DFT results

Formula, Space group, Theory, Energy of formation [eV/atom]
C24 Cl1 F11 Pb6, No. 1, r2SCAN+rVV10, -1.04